Computed values

RbDyS₂(0001) [R3̄m] on Ta₃N₅(001) [Cmcm] by r2SCAN+rVV10 with HSE06 band edges (remark: 4f levels left out) → valence band offset (RbDyS₂ relative to Ta₃N₅) 1.87 eV, conduction band offset (RbDyS₂ relative to Ta₃N₅) 2.78 eV
tetragonal BaAu₂O₄ in I4₁/a, no. 88, Au-on-Ba antisite defect by r2SCAN with HSE06 band edges (remark: further charges may be stable) → ZPL (h⁺ capture at q = -1) 1.56 eV, Franck–Condon shift for hole capture at charge -1 0.30 eV, mean phonon energy of the q → q + 1 hole-capture transition with q = -1 21 meV, lower limit on the Huang–Rhys factor for hole capture by a center of charge -1 14.3, classical energy barrier for hole capture by multiphonon emission at charge -1 1.35 eV, peak emission energy Eem for hole capture at charge -1 (if radiative) 1.27 eV
rhombohedral tristrontium aluminate in R32, no. 155 by DFT-r2SCAN → rigidity modulus 46 GPa, modulus of elasticity 115 GPa
tetragonal Cr₂Ni₉Ga in P4/mmm, no. 123 by DFT-r2SCAN → Cr 3d partial density of states at the Fermi level per eV per Cr atom 1.25, Ni 3d partial density of states at the Fermi level per eV per Ni atom 0.98, Ga 4s partial density of states at the Fermi level per eV per Ga atom 0.043, Ga 4p partial density of states at the Fermi level per eV per Ga atom 0.12
monoclinic RbLiTiS₃ in C2/c, no. 15 by DFT-r2SCAN → nearest-neighbour Ti–S distance 2.20 angstrom, nearest-neighbour Li–S distance 2.47 angstrom, nearest-neighbour Rb–S distance 3.32 angstrom
tetragonal BaCaSn in P4/nmm, no. 129 by DFT-r2SCAN → K0 28 GPa
cubic Cd₃ZnSe₄ in P4̄3m, no. 215, neutral Cd vacancy, μ_Cd at the Cd-rich limit by r2SCAN+rVV10 → unrelaxed defect formation energy 4.00 eV
half-Heusler lithium zinc nitride by DFT-r2SCAN → centroid of the Li-projected phonon DOS 464 cm-1, centroid of the Zn-projected phonon DOS 173 cm-1, centroid of the N-projected phonon DOS 456 cm-1